DFT results

## SrVF6 (P-1)
r2SCAN+U results
V local moment: 0.77 μB

## triclinic NiBaB2O5 (#1)
r2SCAN+U results
elastic stiffness constant C11: 57.6 GPa
elastic stiffness constant C12: 36.3 GPa
elastic stiffness constant C13: 50.8 GPa
elastic stiffness constant C22: 136 GPa
elastic stiffness constant C23: 46.3 GPa
elastic stiffness constant C33: 116 GPa

## trigonal Se (P3121)
rev-vdW-DF2 results
remark: doubtful: it relaxed to a cell whose proportions differ from the given one's by over 8%
conduction-band effective mass: 0.10 m_e

## amorphous Zr36Hf26Al23Y15 oxide
r2SCAN with HSE06's shift results
remark: a learned potential made the glass
calculated optical band gap Eg from the Tauc plot: 5.44 eV
index of refraction at 633 nm: 2.002

## rhombohedral BiY2Sb (#166)
DFT-r2SCAN results
relative increase in electrical resistivity with temperature at 300 K: 0.36 % per K
volume resistivity at 77 K: 4.4 μΩ·cm
ρ_wire (8 nm, 300 K, best of three axes): 120 μΩ·cm
current-weighted electron mean free path at 300 K: 30 nm
Drude relaxation time at 300 K: 41 fs
κel at 300 K from the Wiedemann–Franz relation: 28 W m⁻¹ K⁻¹

## rhombohedral InNiO3 (#161)
DFT-HSE06 results
calculated single-spin-channel band gap: 4.12 eV

## orthorhombic Al3CdCuSb2Te3 (#44), temperature: 300
r2SCAN+rVV10 results
lattice thermal conductivity along the most conductive direction at 300 K (BTE, r2SCAN): 5.36 W m⁻¹ K⁻¹
isotropic average of the lattice thermal conductivity tensor at 300 K without isotopic disorder (phonon Boltzmann equation, r2SCAN meta-GGA): 4.30 W m⁻¹ K⁻¹
fractional four-phonon contribution to the inverse lifetime of heat-carrying phonons at 300 K from Boltzmann transport theory at the r2SCAN level: 23.4 %
phonon mean free path at 50% cumulative lattice thermal conductivity at 300 K (BTE, r2SCAN): 28.7 nm
BTE-calculated LTC along the a axis at 300 K using r2SCAN: 5.36 W m⁻¹ K⁻¹
lattice thermal conductivity along the b axis at 300 K (BTE, r2SCAN): 5.11 W m⁻¹ K⁻¹

## triclinic Al12Fe7 (#2), (100)-oriented surface
DFT-r2SCAN results
surface formation energy: 1.7 J/m²

## monoclinic PdLa2S3 (#15)
r2SCAN+rVV10 results
hydrostatic pressure coefficient of the energy gap: 30.0 meV/GPa
calculated dE_g/d ln V: -1.77 eV
calculated rate of change of the minimum vertical gap with the natural logarithm of volume: -1.77 eV
bulk modulus of elasticity: 58.9 GPa

## cubic AlNiPdTi (#216)
DFT-r2SCAN results
ρ_calc: 7.204 g/cc
nearest-neighbor distance averaged over all atoms: 2.619 Å
unit-cell parameter a: 6.048 Å
average nearest-neighbor distance around Ti (CN = 8): 2.619 Å

## monoclinic Mg2CaSr3Ba2Si4O16 (#6), electron carriers
HSE06+SOC results
peak thermoelectric power factor per relaxation time at 300 K: 2.7 ×10¹⁰ W/(m K² s)
peak thermoelectric power factor per relaxation time at 600 K: 8.3 ×10¹⁰ W/(m K² s)
peak thermoelectric power factor per relaxation time at 900 K: 16 ×10¹⁰ W/(m K² s)

## AuSO4 (Pbca)
r2SCAN+rVV10 shifted to the HSE06 gap results
n∞: 2.08
ε∞: 4.31
index of refraction at 589 nm: 2.25
long-wavelength birefringence: 0.359
589 nm birefringence: 0.548
Abbe number Vd: 6.2

## orthorhombic ZrMnBa2Se5 (#36)
r2SCAN+rVV10 results
nearest-neighbour Mn–Se distance: 2.45 Å
nearest-neighbour Zr–Se distance: 2.61 Å
nearest-neighbour Ba–Se distance: 3.16 Å

## C40 TaGe2, P = 10 GPa
PET-OMAD-S (machine-learned potential) results
frequency of the lowest Γ-point optical mode (negative values denote imaginary frequencies): 103.1 1/cm

## orthorhombic In3Al3P2As3Sb (#25)
LAK results
conduction-band effective mass: 0.15 m_e

## NiMoF6 (R-3)
r2SCAN+U results
elastic stiffness constant C11: 56.1 GPa
elastic stiffness constant C12: -3.3 GPa
elastic stiffness constant C13: 28.6 GPa
elastic stiffness constant C33: 94.5 GPa
elastic stiffness constant C44: 45.5 GPa
elastic stiffness constant C14: -20.8 GPa